Simulation summary

compound & symmetry & method & result \\
\hline
Ag$_{2}$SnTe$_{2}$Se & Cmc2$_{1}$ & r²SCANh & volume of the unit cell 756.5 Å³; number of formula units Z 4; volume per atom 31.52 Å³ \\
ZrNbNi6 & Cmmm & GGA-PBEsol & volume of the unit cell 196.6 Å³; number of formula units Z 2; volume per atom 12.29 Å³ \\
Cs5CoSeO2 & #123 & MS-PBEl & volume of the unit cell (Z = 1) 348.3 Å³; volume per atom 38.70 Å³ \\
zirconium cobalt silicide (Zr$_{3}$Co$_{4}$Si$_{4}$) & Immm & r²SCAN & volume of the unit cell 317.9 Å³; number of atoms in the cell 22 \\
Si$_{3}$Ge$_{9}$N$_{16}$ & P1 & DFT-LDA & volume of the unit cell 326.7 Å³; number of formula units Z 1; volume per atom 11.67 Å³ \\
B2 ZrRu & Pm-3m & RPBE & volume of the unit cell (Z = 1) 35.55 Å³; volume per atom 17.78 Å³ \\
ScGe$_{2}$BiTe$_{5}$ & P3m1 & rev-vdW-DF2 & volume of the unit cell 267.5 Å³; number of atoms in the cell 9 \\
Ta$_{2}$RhCo intermetallic & Pmmm & r²SCAN & volume of the unit cell (Z = 1) 59.09 Å³ \\
CaPb3 & Pm-3m & GGA-PBEsol & volume of the unit cell (4 atoms) 114.7 Å³ \\
silver gold tin antimonide (Ag$_{5}$Au$_{2}$SnSb) & Imm2 & PET-OMat-S (machine-learned potential) & volume of the unit cell 367.7 Å³; number of atoms in the cell 18; volume per atom 20.43 Å³ \\
lanthanum nickel aluminum germanide (LaNiAl$_{4}$Ge$_{2}$) & R$\bar{3}$m & r²SCAN & volume of the unit cell (hexagonal axes, Z = 3) 467.8 Å³ \\
strontium magnesium gold germanide (SrMgAu$_{2}$Ge) & Imm2 & r²SCAN & volume of the unit cell (Z = 2) 222.0 Å³; volume per atom 22.20 Å³ \\
Mg3Si2O5(OH)4 & P63cm & r²SCAN+rVV10 & volume of the unit cell (Z = 2) 351.4 Å³ \\
scandium titanium indium oxide (Sc$_{2}$TiInO) & P4/mmm & r²SCAN & volume of the unit cell 83.57 Å³; number of formula units Z 1 \\
barium copper hafnium selenide (BaCu$_{2}$HfSe$_{4}$) & I222 & MACE-MPA-0 (machine-learned potential) & volume of the unit cell (Z = 2) 445.5 Å³ \\
gallium molybdenum selenide (GaMo$_{3}$Se$_{3}$) & P$\bar{3}$ & r²SCAN+rVV10 & volume of the unit cell 289.2 Å³; number of formula units Z 2 \\